magnesium antimonate in P-31m, no. 162 by r2SCAN → bulk modulus 132 GPa
MnIr in P-6m2, no. 187 by r2SCAN → bulk modulus 204 GPa
NbRuIrMo in Pmmm, no. 47 by SevenNet-l3i5 (machine-learned potential) → bulk modulus 260 GPa
Pt2HfSi in Cmcm by r2SCAN → bulk modulus 223 GPa
Cs3TlI4 in R-3m by r2SCAN+rVV10 → bulk modulus 13 GPa
YRuSi3 in I4mm by r2SCAN → bulk modulus 130 GPa
Fe3CrV4O16 in P2/m, no. 10 by r2SCAN+U → bulk modulus 103 GPa
Rh2Sn in Pnma, no. 62 by r2SCAN → bulk modulus 198 GPa
Ba2SrIn2Bi4 in C2/m, no. 12 by r2SCAN+rVV10 → bulk modulus 30 GPa
NiZn13 in C2/m, no. 12 by r2SCAN → bulk modulus 102 GPa
ScPt2Zn in I4/mmm, no. 139 by r2SCAN → bulk modulus 174 GPa
Sr3Cr2MoO9 in P-3m1, no. 164 by r2SCAN+U → bulk modulus 170 GPa